Computed values

amorphous Si49C37H14 at 2.248 g/cm³
functional: r²SCAN+rVV10
remark: a learned potential made the glass
Young's modulus E: 145 GPa
bond length (mean): 1.959 Å
E_form: 0.208 eV atom⁻¹
pressure (p): -4.3 GPa

Ca2ZnIn2 [C2/m, No. 12]
functional: r2SCAN meta-GGA
Ca 3d PDOS at E_F (states/eV/Ca atom): 0.46
Zn 3d PDOS at E_F (states/eV/Zn atom): 0.010
In 5s PDOS at E_F (states/eV/In atom): 0.034
In 5p PDOS at E_F (states/eV/In atom): 0.73

MoP2 (molybdenum diphosphide) [C2/m, No. 12], at 12 GPa
functional: DFT (PBEsol)
average DOS within approximately ±0.2 eV of the Fermi level: 0.186 states/eV per atom

InGeAsS [P3m1]
functional: r²SCAN+rVV10
average Bader volume of In: 21.1 Å^3
average Bader volume of Ge: 22.1 Å^3
average Bader volume of As: 28.7 Å^3
average Bader volume of S: 29.1 Å^3

LaSb2 [Cmce]
functional: r²SCAN+rVV10
interband contribution to ε_2 at 0.5 eV: 36
interband contribution to ε_2 at 0.75 eV: 25
interband contribution to ε_2 at 1 eV: 15
interband contribution to ε_2 at 1.25 eV: 14
interband contribution to ε_2 at 1.5 eV: 12
interband contribution to ε_2 at 2 eV: 11

Ba2InSn3 [Fmmm, No. 69]
functional: r2SCAN meta-GGA
Ba 5d PDOS at E_F (states/eV/Ba atom): 0.58
In 5s PDOS at E_F (states/eV/In atom): 0.14
In 5p PDOS at E_F (states/eV/In atom): 0.44
Sn 5s PDOS at E_F (states/eV/Sn atom): 0.13
Sn 5p PDOS at E_F (states/eV/Sn atom): 0.41

AgMg2InTe4 [I-42m], electrons
functional: HSE06 + SOC
Seebeck coefficient at 600 K and a carrier concentration of 1e+18 cm⁻³: -366 μV/K
Seebeck coefficient at 600 K and a carrier concentration of 1e+19 cm⁻³: -189 μV/K
Seebeck coefficient at 600 K and a carrier concentration of 1e+20 cm⁻³: -105 μV/K

Pt2Cl5F3 [Cm]
functional: TASK
average electron effective mass: 0.82 mₑ

Sc2V2O7 [P-1, No. 2]
functional: r²SCAN+U
c_v at 298 K: 0.676 J g⁻¹ K⁻¹

Y2Ni2Sn [P4/mbm, No. 127]
functional: r2SCAN meta-GGA
N(E_F): 0.52 per eV per atom

Bi12SnO20 [I23]
functional: r2SCAN meta-GGA
ν of the strongest IR band: 219 1/cm
band strength A of the most intense IR absorption: 9156 km/mol
total intensity of the IR-active modes: 34417 km/mol
ω_LO,max: 634 1/cm

NH4NiPO4·6H2O [Pmn21, No. 31]
functional: r²SCAN+U+rVV10
local magnetic moment on Ni: 1.74 μ_B

tetragonal TaMoN (001)/hexagonal BN (0001) stack
functional: r²SCAN+rVV10 with HSE06 band edges
remark: this method failed a lab check: a barrier's change between two metals on one substrate
n-SBH: 1.07 eV
p-SBH: 4.45 eV

C17H10ClN3O2 [P-1]
functional: r²SCAN+rVV10
principal component of the electric field gradient at the chlorine site: 35.1 ×10²¹ V/m²
EFG asymmetry parameter η at the Cl site: 0.11
magnitude of e²qQ/h at the Cl site: 69.4 MHz
highest zero-field quadrupole resonance frequency of the Cl nuclei: 34.8 MHz

Y2Sc2Ga2O [I4/mmm, No. 139]
functional: r2SCAN meta-GGA
compression modulus: 87 GPa

V5Si3 [P63/mcm]
functional: r2SCAN meta-GGA
percent a-axis strain at 1% volumetric strain: 0.32
percent c-axis strain at 1% volumetric strain: 0.37